DFT results

CaPt2GaSn (P4/nmm) by DFT (r2SCAN) -> Im ε_inter at ħω = 0.5 eV 98, Im ε_inter at ħω = 0.75 eV 42, Im ε_inter at ħω = 1 eV 36, Im ε_inter at ħω = 1.25 eV 27, Im ε_inter at ħω = 1.5 eV 22, Im ε_inter at ħω = 2 eV 9.0
SrYAu (#129) by DFT (r2SCAN) -> σ_abs/V for a small spherical nanoparticle in water at λ = 400–700 nm 29 μm²/μm³, σ_abs/V for a small spherical nanoparticle in water at λ = 700–1350 nm 7.4 μm²/μm³
Ti3Rh4Zn (#123) by DFT (r2SCAN) -> Vzz(Rh) 3.66 ×10²¹ V/m², rhodium electric field gradient (EFG) asymmetry parameter 0.11, Vzz(Zn) 0.46 ×10²¹ V/m², zinc electric field gradient (EFG) asymmetry parameter 0.00, Zn quadrupolar coupling constant CQ (absolute value) 1.36 MHz, max. NQR freq. (Zn) 0.407 MHz
Co3Sn2Pd2Ni (#115) by PBEsol+DMFT -> largest lasting magnetic moment of any d shell in the paramagnetic regime 1.290 μ_B, largest instantaneous d-electron local moment 1.728 μ_B, quasiparticle mass renormalisation 3.664
Na(110)/GdTaO4(11-1) junction, lattice match 4 by r²SCAN+rVV10 -> minimum distance across the interface d_min 2.25 Å, interface dipole Δ -0.120 eV
AgGa (#166) by hybrid DFT (HSE06) -> density of states within about 0.2 eV of the Fermi energy 0.315 states/eV per atom, ⟨vF⟩ 11.21 10⁵ m/s
amorphous Hf55Si34Al11 oxide by r²SCAN+rVV10 (remark: a learned potential made the glass) -> Cahill-Pohl minimum thermal conductivity at 300 K 0.92 W m-1 K-1, high-temperature limit of the Cahill-Pohl minimum thermal conductivity 1.0 W m-1 K-1, longitudinal elastic wave speed 4.77 km/s, shear wave speed 2.63 km/s
Ca3Al2Ge2 (#12) by DFT (r2SCAN) -> Bader partial charge averaged over Ca sites 1.36 e, Bader partial charge averaged over Al sites -0.25 e, Bader partial charge averaged over Ge sites -1.80 e